Calculated properties

K2Ni(SO4)2·6H2O (space group P21/c), (001) surface, ending in H over half a plane of H, OH, 2 O, KH and SO2H, from the bulk band edges
functional: r2SCAN+U
surface electron affinity: 1.63 eV

AsBiSe3 (space group #160), two-dimensional (2D) nanosheet, 2-layer slab
functional: mBEEF
remark: doubtful
surface electron affinity: 5.19 eV

Mg2Cd3S3Te2 (space group R3m), (11-20) surface, 8.5 Å film
functional: SCAN+rVV10
surface electron affinity: 3.82 eV

F6MoNa (space group #225), (001) facet, 8.4 Å thick film
functional: HSE03
remark: doubtful: this k-mesh is coarse for a metal
surface electron affinity: 5.24 eV

Nb2S11Tl4 (space group #2), (010) facet, terminated by S over Tl, S, S, S, Nb and S, from the bulk band edges
functional: r2SCAN+rVV10
surface electron affinity: 3.73 eV

BO9Tb3W (space group #173), (10-10) facet, terminated by O over O and O, from the bulk band edges
functional: HSE06
remark: 4f levels left out
surface electron affinity: 3.88 eV

GaInSe3TeZn (space group #1), (001) facet, terminated by half a plane of Ga over 2 Se, from the bulk band edges
functional: r2SCAN+rVV10
surface electron affinity: 4.73 eV

MgSc2SnO6 (space group P-3m1), (10-10) surface, 11.6 Å film
functional: mBEEF
surface electron affinity: 3.74 eV